DFT results

With r2SCAN meta-GGA, we obtain for SnCuNiLi in No. 216 a unit cell volume of 220.3 Å³ and a number of formula units Z of 4.
Calculations on 2H-GaP with DFT-LDA yield a cell volume V (4 atoms) of 78.83 Å³ and a volume per atom of 19.71 Å³.
With r2SCAN meta-GGA, we obtain for PtSr3O4 in No. 139 a volume of the conventional unit cell of 252.9 Å³, a number of formula units Z of 2 and a volume per atom of 15.81 Å³.
Calculations on Pb2Zn2Ba3Si2 in No. 8 with r2SCAN meta-GGA yield a volume of the unit cell (18 atoms) of 549.3 Å³.